{"compound": "PdTh2Te6", "space_group": "C2/m, monoclinic", "method": "r2SCAN+rVV10", "unit-cell volume (18 atoms) [Å³]": 582.1, "volume per atom [Å³]": 32.34}